- LiCuIn₂TeSe₃ (Cm, monoclinic): PET-OMat-S (machine-learned potential) conventional cell volume 440.2 Å³, number of atoms in the cell 16
- NbSi₅CGe₅ (P3m1, trigonal): DFT (PBEsol) volume of the conventional unit cell 237.0 Å³, number of atoms in the cell 12, volume per atom 19.75 Å³
- cobalt(II) chloride (I-42d, tetragonal): r²SCAN+U unit cell volume 314.2 Å³, number of formula units Z 4
- KCo₃Al₆Si₂ (P4mm, tetragonal): r2SCAN meta-GGA cell volume V 184.9 Å³, number of formula units Z 1
- Rb₃Li₂UCl₉ (P-3m1, trigonal): r²SCAN+U conventional cell volume (15 atoms) 426.1 Å³, volume per atom 28.41 Å³
- R-Nb2O5 (C2/m): MACE-MPA-0+D3(BJ) (machine-learned potential) volume of the conventional unit cell (14 atoms) 202.9 Å³
- V₆Rh₇Bi₇ (R3, rhombohedral): DFT-LDA conventional cell volume (hexagonal axes, Z = 3) 1163 Å³
- In₂ZrF₁₁ (Ibam, orthorhombic): r2SCAN meta-GGA volume of the conventional unit cell (Z = 4) 789.0 Å³
- LiSr2AgSb2 (P-6m2): r2SCAN meta-GGA volume of the unit cell 170.6 Å³, number of formula units Z 1, volume per atom 28.43 Å³
- SrCaBiSbO₆ (R3, rhombohedral): vdW-DF3-opt2 cell volume V (hexagonal axes) 438.5 Å³, number of atoms in the cell 30
- TlBeSbCl₆ (P3, trigonal): r²SCAN+rVV10 unit-cell volume (9 atoms) 246.9 Å³, volume per atom 27.43 Å³
- GeSi₃ (C2/m, monoclinic): DFT-LDA unit cell volume (16 atoms) 325.2 Å³, volume per atom 20.32 Å³